{"formula": "BTe", "sg": "P-3m1", "xc": "r²SCAN+rVV10", "unit cell volume [Å³]": 84.72, "number of atoms in the cell": 4, "volume per atom [Å³]": 21.18}
{"formula": "BaCu₂SnS₄", "sg": "P3₁21, trigonal", "xc": "HSE06", "unit cell volume [Å³]": 562.3, "number of atoms in the cell": 24, "volume per atom [Å³]": 23.43}
{"formula": "AlSiCN", "sg": "Pmm2", "xc": "r²SCAN+rVV10", "unit cell volume [Å³]": 41.52, "number of formula units Z": 1}
{"formula": "HfPd₂Si₂", "sg": "I4/mmm, tetragonal", "xc": "PET-MAD-S 1.6 (machine-learned potential)", "unit cell volume [Å³]": 154.6, "number of formula units Z": 2}
{"formula": "AlB₂P₃", "sg": "P3m1, trigonal", "xc": "PET-MAD-S 1.6 (machine-learned potential)", "unit cell volume [Å³]": 85.62, "number of atoms in the cell": 6, "volume per atom [Å³]": 14.27}
{"formula": "TiBi", "sg": "P2₁3, cubic", "xc": "r2SCAN", "unit cell volume [Å³]": 172.4, "number of atoms in the cell": 8}
{"formula": "Tl₃SbO₃", "sg": "P3̄m1, trigonal", "xc": "r²SCAN+rVV10", "unit cell volume [Å³]": 327.5, "number of formula units Z": 2, "volume per atom [Å³]": 23.39}
{"formula": "Hf3NiO", "sg": "Cmcm", "xc": "PET-OMat-S (machine-learned potential)", "unit cell volume (Z = 4) [Å³]": 311.6}
{"formula": "Sn₂Ge₈S₂TeSe₇", "sg": "Pm, monoclinic", "xc": "PET-OMat-S (machine-learned potential)", "unit cell volume [Å³]": 494.6, "number of formula units Z": 1}
{"formula": "Rb₂LiAlF₆", "sg": "P3̄m1, trigonal", "xc": "mBEEF", "unit cell volume (10 atoms) [Å³]": 149.4}
{"formula": "TmIr₂B", "sg": "P6₂22, hexagonal", "xc": "PBE", "unit cell volume [Å³]": 187.0, "number of formula units Z": 3, "volume per atom [Å³]": 15.58}
{"formula": "BaCa₂GeBr₈", "sg": "P2/m, monoclinic", "xc": "r²SCAN+rVV10", "unit cell volume [Å³]": 405.1, "number of atoms in the cell": 12}
{"formula": "Hf₄AuC₂As", "sg": "P6̄m2, hexagonal", "xc": "r2SCAN", "unit cell volume (8 atoms) [Å³]": 128.8}
{"formula": "Ti₂O₃(C₂O₄)", "sg": "P1̄, triclinic", "xc": "r²SCAN+rVV10", "unit cell volume [Å³]": 120.1, "number of formula units Z": 1}
{"formula": "Fe₄Pd₅", "sg": "I4/mmm, tetragonal", "xc": "MACE-MPA-0 (machine-learned potential)", "unit cell volume [Å³]": 255.4, "number of formula units Z": 2, "volume per atom [Å³]": 14.19}
{"formula": "In₂GaAlS₆", "sg": "P6̄m2, hexagonal", "xc": "MACE-MPA-0+D3(BJ) (machine-learned potential)", "unit cell volume (10 atoms) [Å³]": 205.9}
{"formula": "CaZn₃O₄", "sg": "P4̄3m, cubic", "xc": "rigid-ion Morse (force field)", "unit cell volume (Z = 1) [Å³]": 105.0}
{"formula": "Y4PoTe3", "sg": "Pm-3m", "xc": "rev-vdW-DF2", "unit cell volume (Z = 1) [Å³]": 238.2}
{"formula": "Sn₂CSi₅", "sg": "Cm, monoclinic", "xc": "PET-OMAD-S (machine-learned potential)", "unit cell volume [Å³]": 326.9, "number of atoms in the cell": 16}
{"formula": "SnGe₂Si₂", "sg": "Imm2, orthorhombic", "xc": "LDA", "unit cell volume [Å³]": 457.2, "number of formula units Z": 4}
{"formula": "Pb₂O₃", "sg": "Cmcm, orthorhombic", "xc": "r²SCAN+rVV10", "unit cell volume (20 atoms) [Å³]": 300.8, "volume per atom [Å³]": 15.04}
{"formula": "Zn₂SiO₅", "sg": "Imm2, orthorhombic", "xc": "r²SCAN+rVV10", "unit cell volume (Z = 4) [Å³]": 430.1}
{"formula": "SrYCoO₄", "sg": "P1, triclinic", "xc": "r²SCAN+U", "unit cell volume (28 atoms) [Å³]": 332.4, "volume per atom [Å³]": 11.87}
{"formula": "cubic NaTaO₃", "sg": "Pm3̄m, cubic", "xc": "r²SCAN+D3(BJ)-ATM+SOC", "unit cell volume [Å³]": 61.02, "number of formula units Z": 1}
{"formula": "PtThTe₂", "sg": "P3m1, trigonal", "xc": "rev-vdW-DF2", "unit cell volume (Z = 1) [Å³]": 125.7}
{"formula": "MgHf2Pd3", "sg": "P-3m1", "xc": "r2SCAN", "unit cell volume (12 atoms) [Å³]": 210.5}
{"formula": "AgCuI₂", "sg": "P3m1, trigonal", "xc": "r2SCAN", "unit cell volume [Å³]": 124.2, "number of atoms in the cell": 4}
{"formula": "Mg₆TiO₈", "sg": "Fm3̄m, cubic", "xc": "rigid-ion Morse (force field)", "unit cell volume [Å³]": 620.3, "number of formula units Z": 4}
{"formula": "B1 CdO", "xc": "PBE", "unit cell volume (8 atoms) [Å³]": 109.8, "volume per atom [Å³]": 13.73}
{"formula": "Sb2S3", "sg": "R-3m", "xc": "PBEsol+D3(BJ)", "unit cell volume (hexagonal axes, 15 atoms) [Å³]": 332.8}
{"formula": "Na₂Co₂C₂O₇", "sg": "Cc, monoclinic", "xc": "PBE+U", "unit cell volume [Å³]": 676.0, "number of formula units Z": 4, "volume per atom [Å³]": 13.00}
{"formula": "rock-salt HgTe", "xc": "r²SCAN+rVV10", "unit cell volume (Z = 4) [Å³]": 220.9, "volume per atom [Å³]": 27.61}